tetragonal Ni12P5 was studied in DFT-r2SCAN, where its cell volume V equals 366.2 Å³ and its number of atoms in the cell equals 34.